{"formula": "CoCuAg2O4", "sg": "P2/m, #10", "xc": "r2SCAN+U", "theoretical band gap [eV]": 0.3}
{"formula": "AlCsP2Se4S3", "sg": "C2, #5", "xc": "r2SCAN+rVV10", "mean electron mass [m_e]": 1.60}
{"formula": "TaLiI6(02-21) surface", "sg": "R-3, #148", "xc": "r2SCAN+rVV10", "surface energy [J/m2]": 0.2}
{"formula": "Mn2NbZr", "sg": "P4/mmm, #123", "xc": "MACE-MPA-0 (machine-learned potential)", "volume [Å³/atom]": 15}
{"formula": "InCu", "sg": "P6_3/mmc, #194", "case": "-3% axial strain in the [1-100] direction", "xc": "PBEsol", "lowest optical phonon at the zone centre (negative if imaginary) [cm⁻¹]": 110.7}
{"formula": "Hf3Se2", "sg": "I4/mmm", "xc": "LDA", "energy of formation [eV/atom]": -1.0}
{"formula": "Hf2MoIr", "sg": "P4/mmm", "xc": "r²SCAN", "wavelength (dip in reflectance) [nm]": 520, "reflectance (dip in reflectance) [%]": 48}
{"formula": "PtSeO4", "sg": "I-4, #82", "xc": "r²SCAN", "lowest optical phonon at the zone centre (negative if imaginary) [cm⁻¹]": 162.6}
{"formula": "CdPb5SeTe5", "sg": "P3m1, #156", "case": "ε_biax = -2.4% in the (0001) plane", "xc": "HSE06", "theoretical band gap [eV]": 0.7}
{"formula": "LiRh2Si2", "sg": "P4/mbm", "xc": "HSE06 + spin-orbit coupling", "undoped conductivity over relaxation time (300 K) [×10¹⁸ per Ω m s]": 420, "undoped conductivity over relaxation time (600 K) [×10¹⁸ per Ω m s]": 420, "undoped conductivity over relaxation time (900 K) [×10¹⁸ per Ω m s]": 420}
{"formula": "TiCr3GaSe8", "sg": "R3m, #160", "xc": "HSE06", "theoretical band gap [eV]": 1.1}
{"formula": "KBSiS4", "sg": "I-4, #82", "xc": "PBEsol", "lowest optical phonon at the zone centre (negative if imaginary) [cm⁻¹]": 69.69, "mean electronic relative permittivity": 4.978, "mean lattice thermal conductivity at 300 K [W/(m K)]": 2.062, "lattice thermal conductivity across the c axis at 300 K [W/(m K)]": 2.382, "lattice thermal conductivity along the c axis at 300 K [W/(m K)]": 1.422, "mean lattice thermal conductivity at 300 K with a single isotope of each element [W/(m K)]": 2.066}